Computed values

Crystal	Symmetry	Case	Theory	Result	measured
Ni5Pt6P	Immm	-	DFT (r2SCAN)	energy above the convex hull 93 meV atom⁻¹; cohesive energy per atom 5.20 eV atom⁻¹; total density of states (TDOS) at E$_F$ 0.72 per eV per atom; unrenormalized Sommerfeld coefficient γ$_0$ 20.3 mJ/(mol K²); crystallographic density D$_x$ 15.59 g/cm^3; formation energy E$_f$ calculated with spin–orbit coupling (SOC) -0.128 eV atom⁻¹	-
Ba$_2$Cu$_4$BiSb$_3$	P-4m2, no. 115	-	DFT (r2SCAN)	energy above the convex hull 17 meV atom⁻¹; cohesive energy per atom 3.47 eV atom⁻¹; total density of states (TDOS) at E$_F$ 0.32 per eV per atom; unrenormalized Sommerfeld coefficient γ$_0$ 7.5 mJ/(mol K²); crystallographic density D$_x$ 7.60 g/cm^3; formation energy E$_f$ calculated with spin–orbit coupling (SOC) -0.509 eV atom⁻¹	-
RbYbGaTe$_3$	Cmcm, no. 63	-	r²SCAN+rVV10	energy above the convex hull 31 meV atom⁻¹; cohesive energy per atom 3.43 eV atom⁻¹; total density of states (TDOS) at E$_F$ 0.71 per eV per atom; unrenormalized Sommerfeld coefficient γ$_0$ 10.02 mJ/(mol K²); crystallographic density D$_x$ 5.64 g/cm^3; formation energy E$_f$ calculated with spin–orbit coupling (SOC) -1.149 eV atom⁻¹	-
BaSrVS$_4$	P2$_1$/m, no. 11	-	r²SCAN+rVV10	isochoric molar heat capacity at 50 K 58.8 J/(mol K); isochoric molar heat capacity at 100 K 108.5 J/(mol K); isochoric molar heat capacity at 200 K 146.3 J/(mol K); isochoric molar heat capacity at 298 K 159.6 J/(mol K); isochoric molar heat capacity at 600 K 170.8 J/(mol K); isochoric molar heat capacity at 1000 K 172.9 J/(mol K)	-
CoPdNi$_2$	R3m, no. 160	(0001) in-plane biaxial strain of +2.4%	PBEsol+DMFT	electronic specific heat coefficient 95.48 mJ/(mol K²)	-
V4Ru5Ga	P4/mmm	-	DFT (r2SCAN)	energy above the convex hull 35 meV atom⁻¹; cohesive energy per atom 5.68 eV atom⁻¹; total density of states (TDOS) at E$_F$ 0.81 per eV per atom; unrenormalized Sommerfeld coefficient γ$_0$ 19.0 mJ/(mol K²); crystallographic density D$_x$ 9.65 g/cm^3	-
YNi$_2$GeAs	I4mm, no. 107	in the unit cell of YNi$_2$GeP	PBEsol+DMFT	electronic specific heat coefficient 5.310 mJ/(mol K²)	-
Ti$_2$NbSi$_6$	C222, no. 21	-	DFT (r2SCAN)	energy above the convex hull 14 meV atom⁻¹; cohesive energy per atom 5.40 eV atom⁻¹; total density of states (TDOS) at E$_F$ 0.28 per eV per atom; unrenormalized Sommerfeld coefficient γ$_0$ 5.85 mJ/(mol K²); crystallographic density D$_x$ 4.65 g/cm^3	-
BaIn3Bi3	R-3	-	r²SCAN+rVV10	energy above the convex hull 70 meV atom⁻¹; cohesive energy per atom 2.87 eV atom⁻¹; total density of states (TDOS) at E$_F$ 0.27 per eV per atom; unrenormalized Sommerfeld coefficient γ$_0$ 4.48 mJ/(mol K²); crystallographic density D$_x$ 7.36 g/cm^3; formation energy E$_f$ calculated with spin–orbit coupling (SOC) -0.315 eV atom⁻¹	-
TiNbAl6	Cmme	at 8 GPa	PBEsol+DMFT	electronic specific heat coefficient 6.248 mJ/(mol K²)	-
zinc telluride (ZnTe)	Cmcm, no. 63	-	r²SCAN+rVV10	energy above the convex hull 271 meV atom⁻¹; cohesive energy per atom 2.36 eV atom⁻¹; total density of states (TDOS) at E$_F$ 0.26 per eV per atom; unrenormalized Sommerfeld coefficient γ$_0$ 1.24 mJ/(mol K²); crystallographic density D$_x$ 6.60 g/cm^3; formation energy E$_f$ calculated with spin–orbit coupling (SOC) -0.257 eV atom⁻¹	ZnTe (F-43m): cohesive energy = 109 kcal/mol, formation enthalpy = -28.1 kcal/mol (298 K); ZnTe (zincblende, F-43m): density = 5.72 g/cm³ (300 K)
BaAgP	P6$_3$/mmc, no. 194	-	DFT (r2SCAN)	softest optical mode frequency at q = 0 (negative if unstable) 69.19 cm⁻¹; orientation-averaged linear thermal expansion coefficient α$_L$(300 K) 14.81 ×10⁻⁶ K⁻¹; CTE perpendicular to c at room temperature 14.05 ×10⁻⁶ K⁻¹; CTE ∥ c at room temperature 16.33 ×10⁻⁶ K⁻¹; macroscopic Grüneisen parameter at room temperature 1.617; C$_p$ at room temperature 73.44 J/(mol K)	-